Calculated properties

* cubic Mn$_2$FeGa (space group F$\bar{4}$3m, no. 216): mBEEF (remark: another spin order may be lower) total magnetic moment 6.93 μB/formula unit
* monoclinic Tc$_2$Al$_2$GeSi (space group C2, no. 5): r2SCAN total magnetic moment 0.00 μB/formula unit
* hexagonal B$_{17}$PN$_{18}$ (space group P$\bar{6}$m2, no. 187): HSE06+D3 total magnetic moment 0.00 μB/formula unit
* rhombohedral AgPa$_3$N$_4$S$_2$ (space group R3m, no. 160): r2SCAN total magnetic moment 0.00 μB/formula unit
* Ni4ZnB4 (space group Immm): r2SCAN total magnetic moment 0.00 μB/formula unit
* orthorhombic HfTa$_2$B$_2$C (space group Cmmm, no. 65): r2SCAN total magnetic moment 0.00 μB/formula unit
* Fe3CoB4 (space group Imm2): PBEsol (remark: another spin order may be lower) total magnetic moment 4.23 μB/formula unit
* monoclinic SnTeS (space group P2$_1$/c, no. 14): r2SCAN+rVV10 total magnetic moment 0.00 μB/formula unit